Simulation summary

Compound  Symmetry  System  Theory  Remark  Work function [eV]
(100) orthorhombic ordered Mn2Ga0.5Al0.5 surface  Cmmm  7.8 Å film  HISS  doubtful  4.47
TaTe5  Cmcm  (010) surface  vdW-DF3-opt2  -  4.42
GdB2  P6/mmm  (11-21) surface  r²SCAN  -  2.51
LaRh3Si2  Imma  (101) surface, ending in Rh over 2 Si  r²SCAN  -  4.25
(001) tetragonal TaMoN surface  P4/nmm  -  GGA-PBEsol  -  2.74
Nb5N6  P63/mcm  (11-23) surface  r²SCAN  -  3.77
(001) orthorhombic hafnium diarsenide surface  Pnma  terminated by As over Hf  r²SCAN  -  4.13
(101) tetragonal Ba2Sb surface  I4/mmm  -  r2SCAN+rVV10  -  2.37
LaRu2Si2  I4/mmm  (001) surface, ending in half a plane of La over Si  r²SCAN  -  2.00
(100) orthorhombic LaAuAl surface  Imm2  4.6 Å film  HSE12s  -  3.34
(112) tetragonal V6ZnIn surface  P4/mmm  -  r²SCAN  -  4.49
(110) monoclinic MgRuO4 surface  P2/c  terminated by 2 O (out of 3 O) over O (out of 3 O) and O  r²SCAN  -  6.17
Hf4ZrC5  I4/m  (310) surface  r²SCAN  -  4.13
(10-10) trigonal Mg2Ag3In surface  P-3m1  4.1 Å film  GGA-PBEsol  -  3.60
(110) tetragonal TiPtAu surface  I4mm  9.4 Å film  DFT-LDA  -  4.76
(001) orthorhombic Mn2Pt6Ni surface  Fmmm  11.6 Å film  GGA-PBEsol  not the ground state  5.26
(001) tetragonal V2Ru surface  I4/mmm  terminated by half a layer of Ru over V  r²SCAN  -  3.32
Sc3Fe2Si3  Cmcm  (010) surface, ending in 2 Sc over 2 Si  r²SCAN  -  3.22
(100) monoclinic Ti5TaC4 surface  C2/m  terminated by Ti2C over TiTaC2  r²SCAN  -  3.53
(100) orthorhombic Rb3Cu5Se5 surface  C222_1  -  r2SCAN+rVV10  -  3.71
(10-10) hexagonal Sc2ZnN surface  P6_3/mmc  -  r²SCAN  -  2.68
(110) tetragonal hafnium monosulfide surface  I4_1md  3.6 Å film  GGA-PBEsol  doubtful  3.29
ScCo3Si2  P6/mmm  (11-21) surface, ending in Co over ScCo2Si2  r²SCAN  -  4.83
(101) orthorhombic NiIrSn2 surface  Pnnm  no spin  r2SCAN+rVV10  -  4.47
(001) tetragonal LaPt2Si2 surface  P4/nmm  terminated by half a layer of La over Si  r²SCAN  -  1.97
(001) monoclinic Rh3PtGe4 surface  Pm  terminated by Ge over Pt  r²SCAN  -  4.61
PdTe2  Cmce  (110) surface, ending in Te over Pd  r2SCAN+rVV10  -  4.83
(101) orthorhombic iron diarsenide surface  Pnnm  terminated by As over Fe  r²SCAN  -  4.93
(100) orthorhombic LaO3 surface  Cmcm  10.1 Å film  r²SCAN  -  3.56
(110) tetragonal FeBi2 surface  I4/mcm  -  r²SCAN  -  4.18
MnPt4Zn3  I4/mmm  (101) surface, ending in Pt over Zn, Pt and Mn  r²SCAN  -  4.84
Nb2TcOs  Fm-3m  (331) surface  r²SCAN  -  4.11